Calculated properties

CdAl₄Sb₄Se in R3m, No. 160; PET-MAD-S 1.6 (machine-learned potential); volume of the conventional unit cell (hexagonal axes, Z = 3): 881.2 Å³
sodium silver thallium selenide (NaAg₂TlSe₂) in P3̄m1, No. 164; PBEsol; cell volume (Z = 1): 140.5 Å³
niobium boride (NbB) in Fm3̄m, No. 225; PET-OMat-S (machine-learned potential); conventional cell volume (8 atoms): 98.92 Å³
bcc Cr; PBEsol; volume of the conventional unit cell: 22.25 Å³; number of atoms in the cell: 2
ordered Ta₀.₅Nb₀.₅O₂ in Cmmm, No. 65; PBEsol; cell volume V: 140.0 Å³; number of atoms in the cell: 12
indium gallium phosphide (InGa₅P₆) in Pmm2, No. 25; PBEsol; unit cell volume: 250.8 Å³; number of formula units Z: 1
LiCe3SiS7 in P63; r2SCAN; volume of the unit cell (Z = 2): 526.1 Å³
Sc9Re12Ru8N6 in P312; r2SCAN; unit cell volume (35 atoms): 488.2 Å³